Computed values

Ra2PdAmO6 [Fm-3m] by r2SCAN -> energy above the convex hull 19 meV/atom, atomization energy per atom 4.93 eV per atom, DOS at the Fermi level 0.32 per eV per atom, unrenormalized Sommerfeld coefficient γ_0 7.6 mJ/(mol K²), ρ_calc 9.85 g/cm^3, DFT+SOC formation energy -2.348 eV per atom
YAgGa [C2/m] by r2SCAN, harmonic, at constant volume -> r2SCAN harmonic phonon heat capacity at 298 K 72.3 J/(mol K)
HfN [P63/mmc] by PBEsol -> lowest optical phonon frequency at Γ (imaginary shown as negative) 133.0 cm⁻¹, average linear thermal expansion coefficient at 300 K 5.748 ppm/K, CTE perpendicular to c at 300 K 5.349 ppm/K, c-axis coefficient of thermal expansion (CTE) at 300 K 6.548 ppm/K, Gruneisen gamma at 300 K 1.738, constant-pressure heat capacity (Cp) at 300 K 39.14 J/(mol K); vs lab value: HfN (Fm-3m): linear thermal expansion coefficient 6.9 10⁻⁶/K (293 to 1373 K, porosity 3.1%), heat capacity 39.4 J/(mol K) (298.15 K); HfN (cubic B1, Fm-3m): linear thermal expansion coefficient 6.9 10⁻⁶/K (273 to 1273 K); HfN (fcc, Fm-3m): linear thermal expansion coefficient 6.9 10⁻⁶/K
ThAu2Ge2 [I4/mmm] by r2SCAN -> energy above the convex hull 72 meV/atom, atomization energy per atom 4.58 eV per atom, DOS at the Fermi level 0.31 per eV per atom, unrenormalized Sommerfeld coefficient γ_0 3.65 mJ/(mol K²), ρ_calc 12.54 g/cm^3, DFT+SOC formation energy -0.480 eV per atom